Calculated properties

r²SCAN gives Sc₅NCl₈ (C2/m) (remark: has imaginary modes; may be too low, without LO-TO splitting) a highest phonon frequency ω_max of 511 cm⁻¹. r²SCAN+SOC predicts that Ag3CuF8 (C222) has a magnetization due to electron spin of 0.12 T. r²SCAN+rVV10, for the best-conducting or the mean polarisation predicts that WRu3 (P-6m2) (remark: above a zero of ε1 at 1.18 eV that is too damped to count) has a lowest plasmon energy ħω_p (highest-conductivity or averaged polarization) of 10.96 eV. r²SCAN predicts that the Ni-Ir compound Ni₇Ir (Fm3̄m) has a net spin moment of 0.8 μ_B/atom. r²SCAN+U gives Fe₁₀OF₁₉ (P1) a nearest-neighbour Fe–O distance of 1.81 Å and a nearest-neighbour Fe–F distance of 1.97 Å. r²SCAN+SOC predicts that the Nb-Co-Ir compound NbCo₄Ir (F4̄3m) has a Nb orbital moment for magnetization along the a axis of 0.004 μB, a Co orbital moment for magnetization along the a axis of 0.055 μB and an Ir orbital moment for magnetization along the a axis of 0.085 μB. r²SCAN predicts that rhodium niobium sulfide (RhNb₃S₆) (P6₃22) has a Rh 4d contribution to N(E_F) in states per eV per Rh atom of 0.68, a Nb 4d contribution to N(E_F) in states per eV per Nb atom of 0.45 and a S 3p contribution to N(E_F) in states per eV per S atom of 0.12. r²SCAN predicts that Ta/BAs(110) has a specific interface energy γ_i of 0.682 J m⁻². r²SCAN gives a neutral Al-on-Mg antisite in MgZr2Al (P4/mmm) (36-atom cell) a mean outward NN displacement Δr around the defect of -0.045 Å and a max. displacement of host atoms of 0.058 Å. HSE gives a missing N atom (VN) in CuC₃NH₄I (P1̄) an ε(0/−1) − E_v of 1.24 eV and an E_c − ε(0/−1) of 0.79 eV. r²SCAN gives Y2Zn16Si (R3m) an unscreened plasma energy of the conduction electrons of 4.25 eV, a smallest principal Drude plasma energy ħω_p of 3.98 eV, an energy of the lowest-lying plasmon of 12.99 eV, a solar absorptance at zero transmittance of 35 %, a luminous transmittance T_lum for a 10 nm thin film of 11 % and a hyperbolic spectral bandwidth Δ(ħω) of 0.00 eV. HSE predicts that the Mo-Rh-Co-Cu compound MoRhCoCu (F4̄3m) (remark: not the ground state) has a calculated VBM–CBM gap of 0.0 eV. r²SCAN with HSE06 band edges predicts that a missing O atom (VO) in Cd₄OS₃ (Pmn2₁) (remark: further charges may be stable) has an ε(+2/0) − E_v of 0.88 eV and an E_c − ε(+2/0) of 0.89 eV. r²SCAN with HSE06 band edges predicts that the a-Al₂O₃–crystalline TaTi interface, with 4.5 interfacial O atoms per nm² (remark: a learned potential made the glass; doubtful) has a Schottky barrier height for holes of 4.389 eV. r²SCAN+rVV10 gives P4/mmm TiAl(110) on Cmcm Sr3Sn2O7(100) a shortest distance across the interface of 1.96 Å and an interface dipole potential of 3.15 eV. r²SCAN with HSE06 band edges gives antisite Ti on the Mg sublattice (TiMg) in ordered inverse spinel TiMg₂O₄ (site 4a at 0 0.25 0, in the growth that favours it most) a formation energy with the Fermi level at midgap of -2.63 eV. HSE06+SOC gives electrons in Pb2ZrTiO6 (R3m) a S at carrier concentration 1e+18 cm⁻³ and T = 300 K of -488 uV/K, a S at carrier concentration 1e+19 cm⁻³ and T = 300 K of -292 uV/K, a S at carrier concentration 1e+20 cm⁻³ and T = 300 K of -122 uV/K and a S at carrier concentration 1e+21 cm⁻³ and T = 300 K of -64 uV/K. r²SCAN predicts that La₅Si₂BO₁₃ (Pm) has a number of electrons in occupied 2p states per B atom of 1.0, an occupied B 2p band centre relative to the VBM of -3.91 eV, a number of electrons in occupied 2p states per O atom of 4.9 and an occupied O 2p band centre relative to the VBM of -2.33 eV. r²SCAN predicts that the (11-20) surface of Fe6Al2B (P-62m) (ending in 2 Fe over Al2B) has an electron work function of 3.9 eV. LDA (VWN) gives rubidium silver indium chloride (Rb₂AgInCl₆) (Fm3̄m) (on the lattice of Rb2AgGaCl6) a calculated VBM–CBM gap of 0.7 eV. r²SCAN+rVV10 gives C₁₂H₈MnN₁₀ (P1̄) a ratio of bulk modulus to shear modulus of 2.99, a longitudinal speed of sound of 3.43 km s⁻¹, a shear sound velocity of 1.65 km s⁻¹, a mean sound speed of 1.86 km s⁻¹, a Θ_D of 246 K and a minimum lattice contribution to the thermal conductivity of 0.74 W m⁻¹ K⁻¹. HSE gives silver manganese fluoride (Ag₂MnF₈) (P3̄m1) a calculated VBM–CBM gap of 2.5 eV. PET-MAD-S 1.6+D3(BJ) (machine-learned potential) gives Mg8SeSTe6 (Pm) (+1% uniaxial strain along [010]) a lowest q = 0 optical phonon frequency ν_opt (minus sign if imaginary) of 42.55 cm⁻¹. r²SCAN predicts that the Ti-Ni-Zn compound Ti₅Ni₆Zn (Immm) has a Re(ε) at 633 nm of 6.8 and an optical dielectric constant (imaginary part, 633 nm) of 13.